Computed values

[a fit to the RPA's screening (on r2SCAN's bands)] BaHfF6 (Cmme): screening parameter μ = 1.42 Å⁻¹
[a fit to the RPA's screening (on r2SCAN's bands)] RbLaSi(CN2)4 (I-4): screening parameter μ = 1.28 Å⁻¹
[a fit to the RPA's screening (on r2SCAN's bands)] rock-salt MgS (Fm-3m): screening parameter μ = 1.28 Å⁻¹